Simulation summary

r2SCAN predicts that LiMg3(PO4)(P2O7) (Pnma) has an E_above_hull of 0.0 meV atom⁻¹, a cohesive energy per atom of 5.45 eV/atom and a crystal density of 2.92 g cm⁻³. PBEsol predicts that YTiAu₂Ge₂ (P3m1) has a mean atomic volume of 18 Å³ per atom. r2SCAN predicts that Cu₂Zn₂Ga (C2/m) has an average net Bader charge per Cu atom of -0.14 e, an average net Bader charge per Zn atom of 0.12 e and an average net Bader charge per Ga atom of 0.04 e. HSE06 predicts that BaAlF₅ (P2₁/c) has a calculated band gap of 9.7 eV. r2SCAN+rVV10 shifted to the HSE06 gap gives Ca₄S₃Cl₂ (C2/m) a RI (long-wavelength limit) of 1.93, an ion-clamped dielectric constant of 3.74, a RI at 589 nm of 1.99, a birefringence in the long-wavelength limit of 0.055, a refractive-index anisotropy at 589 nm of 0.066 and an Abbe value of 24. r2SCAN+rVV10 predicts that glassy In–Al–Si–Sn–O (14.1 at.% In, 8.5 at.% Al, 7.4 at.% Si, 7.1 at.% Sn and 62.9 at.% O) (remark: a learned potential made the glass) has a Cahill-Pohl minimum thermal conductivity at 300 K of 1.0 W m-1 K-1, a high-temperature amorphous limit of thermal conductivity (Cahill–Pohl) of 1.1 W m-1 K-1, a P-wave velocity VP of 5.47 km/s and a vT of 2.78 km/s. r2SCAN + SOC predicts that electrons in the conduction band of Ge₃Te₂Se (Pmmn) (remark: The undoped crystal's own electrons and holes change the coefficient by 10 μV/K or more up to 10¹⁸ per cm³ at 300 K, up to 10¹⁹ at 600 K and up to 10²⁰ at 900 K, and the second set's often at heavier doping and lower temperature too. Those values, of which some even have their sign reversed, hang on the gap, and on giving electrons and holes the same relaxation time. r2SCAN usually makes a gap too narrow. HSE06 gives these bands a gap of 0.44 eV) has a 600 K Seebeck coefficient when doped to 1e+19 carriers per cubic centimeter of -274 uV/K, a 600 K Seebeck coefficient when doped to 1e+20 carriers per cubic centimeter of -267 uV/K and a 600 K Seebeck coefficient when doped to 1e+21 carriers per cubic centimeter of -127 uV/K. r2SCAN predicts that Ag2InGa (R3m) has an average Bader volume of Ag of 19.2 Å³, an average Bader volume of In of 20.5 Å³ and an average Bader volume of Ga of 16.7 Å³. r2SCAN+rVV10 predicts that Ca₂GaBiAs (P2₁/m) has an elastic stiffness constant C44 of 5.4 GPa, an elastic stiffness constant C55 of 10.2 GPa, an elastic stiffness constant C66 of 15.8 GPa, an elastic stiffness constant C15 of 2.7 GPa, an elastic stiffness constant C25 of 3.7 GPa and an elastic stiffness constant C35 of -0.6 GPa. MACE-MPA-0 (machine-learned potential) predicts that NbMnRuGa (F-43m) has an isotropic shear modulus μ (Hill approximation) of 106.0 GPa, a Young's modulus (Voigt–Reuss–Hill average) of 272.9 GPa, an elastic modulus C11 of 315.9 GPa, an elastic modulus C12 of 163.5 GPa, an elastic modulus C44 of 132.2 GPa and a Poisson's ratio (Hill) of 0.288. r2SCAN + SOC gives electrons in the conduction band of KInBr₃ (P-3) a 600 K Seebeck coefficient when doped to 1e+18 carriers per cubic centimeter of -576 uV/K, a 600 K Seebeck coefficient when doped to 1e+19 carriers per cubic centimeter of -378 uV/K and a 600 K Seebeck coefficient when doped to 1e+20 carriers per cubic centimeter of -189 uV/K. r2SCAN+rVV10 predicts that a small hole polaron in AgBiP₂Se₆ (R-3) has a polaron binding energy of 0.09 eV, an energy level above the valence band maximum of 0.35 eV and an energy cost of the lattice distortion of 0.26 eV. BEEF-vdW gives Zr3Ti3N (P1) a mean atomic volume of 18 Å³ per atom. r2SCAN+rVV10 gives glassy Si–La–Ti–Zr–O (22.3 at.% Si, 6.2 at.% La, 3.8 at.% Ti, 2.1 at.% Zr and 65.6 at.% O) (remark: a learned potential made the glass) an electronic dielectric constant εel of 2.90 and a static dielectric constant ε0 of 9.15. AM05 gives Ta₄OsFe₃ (P4/mmm) a net magnetization of 0.4 μB/atom. PBEsol gives Sr₂BiSbO₆ (R-3) a lowest ω_opt(Γ) (< 0 if imaginary) of 73.20 cm-1.